formula & space group & measured & method & result \\
\hline
EuCdGeS4 & Ama2 & band gap = 2.5 eV (orthorhombic) & PBE0 & calculated band gap 3.02 eV \\
Au$_{14}$ZnIn & P4/mmm & - & DFT-r2SCAN & resistivity times mean free path along worst axis 10.9 ×10⁻¹⁶ Ω m² \\